Calculated properties

According to DFT-PBE, Al₂TaNbO₈ (space group Cm, #8) has a cell volume V (24 atoms) of 294.2 Å³.
According to DFT (r2SCAN), SrCa2Pt2Zn2P4 (space group P-3m1) has a cell volume V (Z = 1) of 221.5 Å³ and a volume per atom of 20.14 Å³.
According to DFT (r2SCAN), diniobium pentoxide (Nb₂O₅) (space group C2/m, #12) has a cell volume V of 383.0 Å³ and a number of atoms in the cell of 28.
At the DFT (r2SCAN) level, Li₄Au₅ (space group I4/mmm, #139) shows a cell volume V (Z = 2) of 283.0 Å³.
At the r²SCAN+rVV10 level, C12H24MnN6O2S4 (space group P21/c) shows a cell volume V of 1008 Å³ and a number of formula units Z of 2.
At the GFN1-xTB (tight binding) level, Zr₂SeS (space group Imm2, #44) shows a cell volume V of 167.6 Å³ and a number of atoms in the cell of 8.
At the DFT-PBE level, CrMnIr2B2 (space group Amm2) shows a cell volume V of 394.6 Å³, a number of formula units Z of 6 and a volume per atom of 10.96 Å³.
At the DFT (r2SCAN) level, MgReH₈ (space group Cm, #8) shows a cell volume V of 360.0 Å³ and a number of atoms in the cell of 40.
According to DFT (r2SCAN), Sc₆OsO₁₂ (space group R3̄, #148) has a cell volume V (hexagonal axes, Z = 3) of 644.7 Å³.
According to DFT-PBEsol, Ni₄MgGe (space group P6̄m2, #187) has a cell volume V (6 atoms) of 70.39 Å³.
According to DFT (r2SCAN), Rb₈Pd₃Au₂O₆ (space group Pmmm, #47) has a cell volume V (Z = 1) of 509.4 Å³.
According to DFT (r2SCAN), NbNiC (space group Pmma, #51) has a cell volume V (36 atoms) of 407.9 Å³.
At the PET-OMAD-S (machine-learned potential) level, Nb4Ru5Ir (space group P-1) shows a cell volume V (10 atoms) of 151.6 Å³ and a volume per atom of 15.16 Å³.
According to DFT (r2SCAN), Rh₂In₃ (space group P3̄m1, #164) has a cell volume V (5 atoms) of 95.80 Å³.
According to DFT-PBEsol, Sn₅GeSi₃C (space group Cm, #8) has a cell volume V of 492.4 Å³, a number of formula units Z of 2 and a volume per atom of 24.62 Å³.
According to hybrid DFT (HSE06), ZnTlAs3O6 (space group R3) has a cell volume V (hexagonal axes) of 607.2 Å³ and a number of formula units Z of 3.
At the DFT (r2SCAN) level, Sr₂NiH₄ (space group Pnma, #62) shows a cell volume V (28 atoms) of 373.2 Å³.
At the DFT (r2SCAN) level, BaCu2S2 (space group Pnma) shows a cell volume V (20 atoms) of 385.2 Å³.
At the DFT (r2SCAN) level, Ba₂Pt₁₀H (space group Cmm2, #35) shows a cell volume V (26 atoms) of 473.7 Å³.
According to DFT (r2SCAN), Al (space group Fm-3m) has a cell volume V (4 atoms) of 63.64 Å³.
According to PET-OMat-S (machine-learned potential), AgNiPI (space group R3m, #160) has a cell volume V (hexagonal axes, 12 atoms) of 252.8 Å³.
At the MACE-MPA-0 (machine-learned potential) level, Na₄Br₃Cl (space group Pm3̄m, #221) shows a cell volume V of 213.0 Å³, a number of atoms in the cell of 8 and a volume per atom of 26.62 Å³.
According to DFT-PBEsol, PdCuGa₂ (space group P4/mmm, #123) has a cell volume V of 55.22 Å³ and a number of formula units Z of 1.
At the r²SCAN+rVV10 level, Hf₂Bi (space group C2/m, #12) shows a cell volume V (Z = 4) of 278.2 Å³.